Computed values

orthorhombic Y2Ni2Ga (Immm, #71), +1.5% equibiaxial strain in (001), other strain components zero
functional: HSE06 hybrid DFT
calculated VBM–CBM gap: 0.00 eV

(103)-oriented tetragonal AgMgGaTe3 surface (I-42d, #122)
functional: r2SCAN meta-GGA
surface formation energy: 0.35 J/m2

Ce4MoO10 (R-3m)
functional: r2SCAN+U
valence band effective density of states Nv at 300 K: 3.7e+20 per cm³
valence-band separation Ev1 − Ev2 within the VBM spin channel: 0.50 eV
E_VBM − E_VBM(opposite spin): 1.04 eV

orthorhombic (NO)(BF4) (P2_12_12_1, #19)
functional: r2SCAN+rVV10
ρ: 2.45 g cm⁻³
energy relative to the most stable decomposition products: 8 meV per atom
cohesive energy per atom: 4.57 eV atom⁻¹
experimental value: (NO)(BF4) (orthorhombic, Pnma): density = 2.185 g/cm³